## ordered Cs$_{0.5}$K$_{0.5}$CaSb (P4mm)
DFT-r2SCAN results
unit cell volume (6 atoms): 250.8 Å³